When a vanadium-on-Mg antisite defect in columbite-type V2MgO6 is calculated with r2SCAN with HSE06 band edges, the unpaired electron number in the q = +3 state is 0.00, the unpaired electron number in the q = +2 state is 1, the unpaired electron number in the q = +1 state is 2, the unpaired electron number in the q = 0 state is 3, the unpaired electron number in the q = -1 state is 4 and the unpaired electron number in the q = -2 state is 5. When an As vacancy in Al4CdAs4Se (R3m) (3a (0, 0, 0.05)) is calculated with r2SCAN with HSE06 band edges (remark: further charges may be stable), the unpaired electron number in the q = +3 state is 0.00, the unpaired electron number in the q = +1 state is 0.00, the unpaired electron number in the q = 0 state is 1 and the unpaired electron number in the q = -1 state is 0.00. We ran r2SCAN+rVV10 with HSE06 band edges on a F substitutional on Se in ZnMgSe2 (Pmn2_1) (2a (0, 0.87, 0.24)) and found that its unpaired electron number in the q = +1 state is 0.00, its unpaired electron number in the q = 0 state is 1 and its unpaired electron number in the q = -1 state is 0.00. We ran r2SCAN with HSE06 band edges on a Si substitutional on As in Cd3As2O8 (P2_1/c) (Wyckoff position 4e at (0.08, 0.64, 0.89)) (remark: further charges may be stable) and found that its unpaired electron number in the q = 0 state is 1 and its unpaired electron number in the q = -1 state is 0.00. We ran r2SCAN with HSE06 band edges on a Cu-on-Si antisite defect in Cu2SiSe3 (Cc) (remark: further charges may be stable) and found that its unpaired electron number in the q = 0 state is 1, its unpaired electron number in the q = -1 state is 2 and its unpaired electron number in the q = -2 state is 1. When a vanadium-on-Ga antisite defect in VGaO4 (Cmcm) is calculated with r2SCAN with HSE06 band edges, the unpaired electron number in the q = +2 state is 0.00, the unpaired electron number in the q = +1 state is 1, the unpaired electron number in the q = 0 state is 2 and the unpaired electron number in the q = -1 state is 3. When a Ga vacancy in Ga2SrO4 (P2_1) (2a (0.29, 0.33, 0.81)) is calculated with r2SCAN with HSE06 band edges, the unpaired electron number in the q = +3 state is 0.00, the unpaired electron number in the q = +2 state is 1, the unpaired electron number in the q = +1 state is 0.00, the unpaired electron number in the q = 0 state is 1, the unpaired electron number in the q = -1 state is 0.00 and the unpaired electron number in the q = -2 state is 1.